Computed values

Within DFT (r2SCAN), triclinic PdCu<sub>2</sub>LiCl<sub>6</sub> in P1 is found to have a unit cell volume (Z = 1) of 214.2 Å³. orthorhombic Pb<sub>2</sub>HfGeO<sub>8</sub> in Cmm2 was studied in DFT-PBEsol, where its unit cell volume (Z = 2) equals 298.6 Å³ and its volume per atom equals 12.44 Å³. monoclinic C<sub>14</sub>H<sub>12</sub>N<sub>4</sub>O<sub>4</sub> in Pc was studied in r2SCAN+rVV10, where its cell volume (Z = 2) equals 671.2 Å³. Within DFT-PBEsol, trigonal Zr<sub>2</sub>HfSiC<sub>4</sub> in P3m1 is found to have a unit cell volume of 116.0 Å³ and a number of formula units Z of 1. cubic InPdScLi in F-43m was studied in DFT (r2SCAN), where its conventional cell volume (16 atoms) equals 279.0 Å³. GeSnSTe in R3m was studied in MACE-MPA-0 (machine-learned potential), where its volume of the unit cell (hexagonal axes) equals 329.1 Å³, its number of formula units Z equals 3 and its volume per atom equals 27.43 Å³. Within rev-vdW-DF2, orthorhombic VPbO<sub>3</sub>Cl in Pnma is found to have a cell volume (Z = 4) of 382.8 Å³ and a volume per atom of 15.95 Å³. Within SevenNet-0 (machine-learned potential), rhombohedral Mn<sub>3</sub>Co<sub>3</sub>Fe<sub>2</sub> in R-3m is found to have a volume of the conventional unit cell (hexagonal axes, 24 atoms) of 265.8 Å³.